Calculated properties

crystal, space group, method, result
mercury indium selenide (HgIn2Se4), P-42m, r2SCAN, conventional cell volume 205.7 Å³; number of formula units Z 1; volume per atom 29.39 Å³
Ba4Al3InSn4H4, P3m1, MACE-MPA-0 (machine-learned potential), unit cell volume 399.6 Å³; number of formula units Z 1
CaCdVO3Te, P2_1, r2SCAN, conventional cell volume (42 atoms) 866.9 Å³
SnSi2Ge3, P3m1, PBE, volume of the unit cell (Z = 1) 148.1 Å³; volume per atom 24.69 Å³